Simulation summary

## NaBaBi (P-62m), n-type carriers
HSE06 + SOC results
highest power factor over relaxation time (300 K): 2.8 ×10¹⁰ W/(m K² s)
highest power factor over relaxation time (600 K): 9.0 ×10¹⁰ W/(m K² s)
highest power factor over relaxation time (900 K): 16 ×10¹⁰ W/(m K² s)

## TiMo3Ga2C2(11-20) slab (P3m1), 4.5 Å film
DFT-PBEsol results
density of states within about 0.2 eV of the Fermi level: 0.727 states/eV per atom

## Ca2RhIrSn4 (Amm2)
DFT-r2SCAN results
absorption of a small sphere in water (400 to 700 nm): 17 μm²/μm³
absorption of a small sphere in water (700 to 1350 nm): 7.6 μm²/μm³

## CsAgBeF4 (P21/m)
r²SCAN shifted to the HSE06 gap results
refractive index at 589 nm (at 8° from c): 1.53
refractive index at 589 nm (along b): 1.54
refractive index at 589 nm (nearly perpendicular to the bc plane): 1.54

## Ni2Te3 (R-3m)
r²SCAN+rVV10 results
width of hyperbolic range: 0.00 eV
mean interband ε2 from 800 to 2500 nm: 49

## NiPd2CuAu4(111) slab (P4/mmm)
DFT-PBEsol results
work function: 5.12 eV

## Ta5Nb4Al (C2/m)
DFT-r2SCAN results
mean Bader charge (Ta): -0.08 e
mean Bader charge (Nb): 0.11 e
mean Bader charge (Al): -0.06 e

## Hf3TiC4 (Cmmm)
DFT-r2SCAN results
resistivity times mean free path along worst axis: 32.1 ×10⁻¹⁶ Ω m²

## MgAs2O6 (P-31m)
DFT (LDA) results
calculated band gap: 3.20 eV

## indium gallium zinc oxide (R3m), +4.5% shear strain between [0001] and [11-20]
r²SCAN+D3(BJ) results
calculated smallest direct gap: 1.698 eV
experiment: unstrained InGaZnO4 (R-3m): band gap 3.5 eV (single crystal)

## Sr3AgSbO6 (R-3c), at 300 K
DFT-r2SCAN results
lattice thermal conductivity (a): 2.1 W/(m K)
lattice thermal conductivity (b): 2.1 W/(m K)
lattice thermal conductivity (c): 3.0 W/(m K)

## MgZrN2 (R-3m), -3% biaxial strain in the (0001) plane, other dimensions held
MGGAC results
calculated smallest direct gap: 2.425 eV

## Rb2Cu2TiS4 (P42/mcm), Er on Cu's site
r²SCAN with HSE06 band edges results
remark: further charges may be stable
unpaired electrons outside 4f shells (charge +2): 0.00
unpaired electrons outside 4f shells (charge 0): 2

## Sr2AgGa2 (C2/m)
DFT-r2SCAN results
elastic constant (C46): -2.9 GPa

## hafnium(IV) selenide (P63mc)
DFT-HSE06 results
calculated band gap: 1.22 eV
experiment: HfSe2 (P-3m1): band gap 1.13 eV (n-type)

## Sr5Fe4WO15 (C2/m)
r²SCAN+U results
formation energy: -2.46 eV/atom

## Cs4Rb2SbP (P-6m2)
DFT-PBEsol results
lowest optical phonon at the zone centre (negative if imaginary): 30.58 cm⁻¹

## ScAlTeO6 (P-31c), substitutional nitrogen impurity at the oxygen site (N_O), in the growth that favours it most
r²SCAN with HSE06 band edges results
formation energy with Fermi level in mid gap: 4.20 eV

## BaAu2Al (P63/mmc)
DFT-r2SCAN results
absorption of a small sphere in water (400 to 700 nm): 35 μm²/μm³
absorption of a small sphere in water (700 to 1350 nm): 4.9 μm²/μm³

## Sr6BiSb2As (P21/c)
r²SCAN+rVV10 results
mean electron effective mass: 0.20 m_e

## La2Pd4Ge3P (P-4m2)
DFT-r2SCAN results
remark: metallic, and in good metals electrons carry most of the heat
bulk over shear modulus: 3.36
longitudinal sound speed: 4.45 km/s
transverse sound speed: 2.06 km/s
mean sound speed: 2.32 km/s
Debye temperature: 258 K
minimum lattice thermal conductivity: 0.66 W/(m K)

## Rb3Fe2Se4 (Pnma)
DFT-HSE06 results
calculated band gap: 2.40 eV

## chromium orthoniobate (I41md)
r²SCAN+U and HSE06 results
remark: signs depend on the cell's orientation
piezoelectric stress coefficient (e15): -1.42 C/m²
piezoelectric stress coefficient (e31): 0.19 C/m²
piezoelectric stress coefficient (e33): -0.69 C/m²

## Cr2Ni5Ru (Immm)
DFT-r2SCAN results
volume: 11.6 Å³/atom

## LaTaSi (P4/nmm)
DFT-r2SCAN results
net magnetic moment: 0.00 μB/atom

## Sn6AsTe3S2 (C2/m), Ga substituting for Sn (site 1 of 2), 1 in 18
DFT-PBEsol results
lattice constant a: 7.312 Å
lattice constant b: 12.70 Å
lattice constant c: 7.300 Å
mean distance from the doped site to its 6 nearest neighbours: 2.917 Å
change in volume per atom: -1.171 %

## Sr2InTaO6 (P21/c)
r²SCAN+rVV10 results
shear modulus: 81 GPa
Young's modulus: 209 GPa

## LaFeGe3 (I4mm)
DFT-r2SCAN results
vibrational free energy (50 K): 28 meV/atom
vibrational free energy (100 K): 24 meV/atom
vibrational free energy (200 K): 3 meV/atom
vibrational free energy (298 K): -29 meV/atom
vibrational free energy (600 K): -169 meV/atom
vibrational free energy (1000 K): -415 meV/atom

## Mn2Ni2IrPtAl2 (P-4m2)
DFT-r2SCAN results
states at the Fermi level: 0.45 per eV per atom

## Na4MnNp3N8 (P-1)
DFT-r2SCAN results
site moments (Mn): 3.34 μB

## Ba2CuO3 (Immm), -0.75% biaxial strain in the (001) plane
MACE-MPA-0 (machine-learned potential) results
lowest optical phonon at the zone centre (negative if imaginary): 86.15 cm⁻¹

## Fm-3m BaO(100) on P42/ncm AuBr(001)
r²SCAN+rVV10 with HSE06 band edges results
valence offset (film less substrate): 1.12 eV
conduction offset (film less substrate): 1.84 eV